Q: What does AMSET without the carriers' screening of phonons (r2SCAN's bands fitted to HSE06's, with spin-orbit coupling) give for perovskite WLaN3 (temperature: 600, bands: hse06, carriers: holes, doping: 19)?
A: The AMSET-calculated hole mobility μ_h at 600 K is 6 cm2/V·s, the AMSET-calculated p-type mobility at 600 K along the axis with the second-highest mobility is 6 cm2/V·s, the relative contribution of polar optical phonons to hole scattering in the pure crystal at 600 K is 74 %, the 1/τ_POP (holes, pure crystal, 600 K) is 159.8 per ps, the AMSET carrier mobility at a p-type doping level of 10¹⁹ cm⁻³ and T = 600 K is 6 cm2/V·s and the p-type conductivity at p = 10¹⁹ cm⁻³ and 600 K (AMSET) is 10 S/cm.

Q: What does PET-OMAD-S (machine-learned potential) give for orthorhombic GaInPAs [P222_1, orthorhombic]?
A: The bulk modulus B_0 is 64 GPa.

Task: estimate the r2SCAN meta-GGA result for Sr3Ni4Sb4 [I-43m].
Answer: real part ε_1 of the complex permittivity for 633 nm light 1.6 and dielectric loss factor ε″ at 633 nm wavelength 11

Q: What does r2SCAN meta-GGA give for orthorhombic Ru6La2CaP6 [Immm, orthorhombic]?
A: The bulk modulus B_0 is 108 GPa.

Task: estimate the r2SCAN+rVV10 result for a (001)-oriented orthorhombic GaBr2 surface [Pnna, orthorhombic] (top layer 2 Br, then GaBr2).
Answer: half the trace of the surface stress tensor (tensile positive) 0.0 N/m

Q: What does r2SCAN+rVV10 give for tetragonal Bi2Gd2Cs2S [I4/mmm, tetragonal]?
A: The ρ × λ (worst axis) is 314 ×10⁻¹⁶ Ω m² and the transport spin polarization is 90 %.

Q: What does r2SCAN meta-GGA give for tetragonal ZnPt6Y [P4/mmm, tetragonal]?
A: The free-carrier plasma frequency is 4.62 eV, the r.m.s. Fermi speed is 4.03 ×10⁵ m/s, the ρ_0λ product is 10.4 ×10⁻¹⁶ Ω m², the ħω_p,min is 4.23 eV, the largest intraband plasma frequency is 4.81 eV and the resistivity–mean free path product along the best axis is 9.71 ×10⁻¹⁶ Ω m².

Task: estimate the DFT-LDA result for the (100) surface of Cd2ZnS2Te [Imm2] (8.3 Å film).
Answer: surface ionisation energy 5.74 eV